Computed values

Compound	Space group	Case	Theory	Remark	Thermoelectric power at 900 K and a carrier density of 1e+18 cm⁻³ [μV/K]	Thermoelectric power at 900 K and a carrier density of 1e+19 cm⁻³ [μV/K]	Thermoelectric power at 900 K and a carrier density of 1e+20 cm⁻³ [μV/K]	Thermoelectric power at 900 K and a carrier density of 1e+21 cm⁻³ [μV/K]
tetragonal AgGaS4Zn2	No. 121	hole transport	HSE06 + SOC	-	780	582	385	196
K2Li(NH2)3	P42/m	holes	r2SCAN + SOC	The holes are so heavy that they may hop rather than move in bands, which the calculation assumes	850	651	453	254